Task: estimate the r²SCAN result for triclinic Ag2CsF12Fe3 (P1).
Answer: magnetisation with spins free to turn 0.02 T and net moment per magnetic atom with spins free to turn 0.19 μB

Q: What does LDA give for rhombohedral FeMn (R-3m)?
A: The magnetisation with spins free to turn is 0.00 T.